First-principles data

| compound | space group | system | functional | remark | result |
|---|---|---|---|---|---|
| hexagonal ScNi$_{3}$Ga$_{2}$ | P6/mmm | - | r2SCAN | - | principal component of the electric field gradient at the scandium site 0.67 ×10²¹ V/m²; EFG asymmetry (Sc) 0.00; magnitude of C$_{Q}$(Sc) 3.56 MHz; highest-frequency Sc NQR line 0.763 MHz; principal component of the electric field gradient at the nickel site 0.99 ×10²¹ V/m²; EFG asymmetry (Ni) 0.92 |
| trigonal TlPaTeO$_{6}$ | P$\bar{3}$1c | - | HSE06 | - | calculated minimum vertical gap between the valence and conduction bands 3.41 eV; calculated fundamental gap including spin–orbit effects 3.40 eV; calculated lowest direct energy gap with spin–orbit effects 3.40 eV |
| trigonal Ge$_{3}$S$_{4}$Se$_{2}$ | P3m1 | - | LDA | - | calculated band-gap energy 0.0 eV |
| monoclinic YLuH$_{2}$O$_{2}$S$_{2}$ | Pm | +2.4% equibiaxial strain in (001) | DSH | - | calculated band-gap energy 4.6 eV |
| La4SbSe2S | Imma | (110) surface, 15.2 Å film | LDA | doubtful | density of states N(E) averaged over approximately E$_{F}$ ± 0.2 eV 0.450 states/eV per atom |
| monoclinic Na$_{2}$AcPuSe$_{4}$ | P2/m | - | r²SCAN+rVV10 | - | volume per atom 28 Å³ per atom |
| monoclinic MnSiB | P2$_{1}$/m | - | r2SCAN | - | plasma frequency 1.22 eV; RMS Fermi velocity 2.39 ×10⁵ m/s; ρ$_{0λ}$ product 83.1 ×10⁻¹⁶ Ω m²; smallest intraband plasma frequency 0.82 eV; ħω_p (max) 1.54 eV; ρ$_{0λ}$ along the best axis 53.9 ×10⁻¹⁶ Ω m² |
| rhombohedral Ca$_{2}$Ni$_{15}$Al$_{2}$ | R$\bar{3}$m | - | r2SCAN | - | plasma frequency 3.24 eV; RMS Fermi velocity 2.57 ×10⁵ m/s; ρ$_{0λ}$ product 15.2 ×10⁻¹⁶ Ω m²; smallest intraband plasma frequency 3.10 eV; ħω_p (max) 3.31 eV; ρ$_{0λ}$ along the best axis 15.2 ×10⁻¹⁶ Ω m² |
| monoclinic Zr$_{4}$V$_{3}$CrGe$_{4}$ | C2/m | at 5 gigapascals | PET-OMAD-S (machine-learned potential) | - | lowest zone-center optical phonon frequency (negative if imaginary) -89.72 1/cm |
| monoclinic GeAsP | P2$_{1}$ | - | r²SCAN+rVV10 and r²SCAN | signs depend on the cell's orientation | piezoelectric charge coefficient d34 -1.1 pC/N; piezoelectric charge coefficient d36 0.6 pC/N |
| Ti3V3Ir2 | Pmm2 | - | r2SCAN | - | relative change in magnetic moment per unit volumetric strain, (dM/M)/(dV/V) 5.79; bulk modulus 207 GPa |
| BaZnSn | P-6m2 | - | r2SCAN | - | real part of the dielectric function at 633 nm -0.76; dielectric loss factor ε″ at 633 nm wavelength 9.9 |